Within PET-OMAD-S (machine-learned potential), Co<sub>3</sub>PtSi<sub>8</sub> [Pm-3m] is found to have a conventional cell volume of 159.2 Å³ and a number of formula units Z of 1.
Within DFT-r2SCAN, BaCo<sub>2</sub>Ge [P6<sub>3</sub>/mmc] is found to have a conventional cell volume (8 atoms) of 173.3 Å³.
Within DFT-r2SCAN, Mg<sub>2</sub>Zr<sub>3</sub>Cu [P4/mmm] is found to have a conventional cell volume (6 atoms) of 123.0 Å³.
Within SevenNet-l3i5 (machine-learned potential), IrFe<sub>2</sub>Pt [P4/mmm] is found to have a conventional cell volume of 54.96 Å³ and a number of atoms in the cell of 4.
SrTiIrIn [F-43m] was studied in PET-OMat-S (machine-learned potential), where its conventional cell volume equals 321.6 Å³, its number of atoms in the cell equals 16 and its volume per atom equals 20.10 Å³.
Within r2SCAN+U, monoclinic CoO4Ta [P2/c] is found to have a conventional cell volume (Z = 2) of 120.5 Å³.
Within DFT-r2SCAN, Hf<sub>2</sub>Ni<sub>2</sub>SiGe<sub>3</sub> [Amm2] is found to have a conventional cell volume of 245.5 Å³ and a number of formula units Z of 2.
MgCd<sub>7</sub>O<sub>8</sub> [P3m1] was studied in DFT-r2SCAN, where its conventional cell volume equals 250.1 Å³ and its number of formula units Z equals 1.